{"formula": "V3Re3RuSi", "sg": "R3m", "xc": "r²SCAN", "volume of the conventional unit cell (hexagonal axes) [Å³]": 322.8, "number of atoms in the cell": 24, "volume per atom [Å³]": 13.45}
{"formula": "In2K2As2O", "sg": "C2/m", "xc": "r²SCAN", "volume of the conventional unit cell (14 atoms) [Å³]": 362.9, "volume per atom [Å³]": 25.92}
{"formula": "InAlN2", "sg": "P3m1", "xc": "GGA-PBE", "unit-cell volume [Å³]": 53.02, "number of formula units Z": 1}
{"formula": "CaCu5-type LaNi5", "sg": "P6/mmm", "xc": "vdW-DF2", "unit cell volume (6 atoms) [Å³]": 93.90, "volume per atom [Å³]": 15.65}
{"formula": "Cd5B3O9F", "sg": "Cm", "xc": "r²SCANh", "unit-cell volume (Z = 2) [Å³]": 429.5}
{"formula": "ordered Sb0.5As1.5In", "sg": "P-6m2", "xc": "GGA-PBE", "volume of the conventional unit cell (6 atoms) [Å³]": 147.8, "volume per atom [Å³]": 24.64}
{"formula": "La2RuZn6", "sg": "C2/m", "xc": "r²SCAN", "conventional cell volume [Å³]": 348.8, "number of atoms in the cell": 18}
{"formula": "Cr3K2F9", "sg": "P1", "xc": "r²SCAN+U", "volume of the unit cell [Å³]": 200.6, "number of formula units Z": 1}
{"formula": "CuAu-ordered Ga2AsP", "sg": "P-4m2", "xc": "MACE-MPA-0 (machine-learned potential)", "volume of the unit cell [Å³]": 88.81, "number of atoms in the cell": 4}
{"formula": "TaNi2LuO6", "sg": "R3", "xc": "CHGNet 0.3.0 (machine-learned potential)", "volume of the conventional unit cell (hexagonal axes, Z = 3) [Å³]": 345.6}
{"formula": "Bi2Al2Ca", "sg": "R-3m", "xc": "HSE06", "unit cell volume (hexagonal axes, 15 atoms) [Å³]": 455.7, "volume per atom [Å³]": 30.38}
{"formula": "Ba5Sb3O", "sg": "I4/mcm", "xc": "r²SCAN+rVV10", "cell volume [Å³]": 1325, "number of formula units Z": 4}